Simulation summary

crystal, symmetry, functional, result
Cs2Hg3Ti2S8, P-1, MACE-MPA-0 (machine-learned potential), conventional cell volume 471.3 Å³; number of formula units Z 1
Sr3Mn2WO9, "P-3m1, #164", r²SCAN+U, cell volume V (15 atoms) 183.9 Å³
Na2In2GeS6, "Cc, #9", AM05, unit cell volume (44 atoms) 1151 Å³; volume per atom 26.16 Å³
titanite-type CaAlSiO4F, -, SevenNet-0+D3(BJ) (machine-learned potential), cell volume V 347.6 Å³; number of formula units Z 4
Ag5SbS4, "C2/m, #12", PBEsol, cell volume V (Z = 2) 384.6 Å³
Rb2Ca2AsSb, "P4mm, #99", LDA, volume of the unit cell 212.1 Å³; number of formula units Z 1
rock-salt CsCl, -, PET-OMAD-S (machine-learned potential), conventional cell volume 326.9 Å³; number of formula units Z 4; volume per atom 40.87 Å³
AlTe, "R-3m, #166", LDA, "cell volume V (hexagonal axes, 12 atoms) 355.7 Å³; volume per atom 29.64 Å³"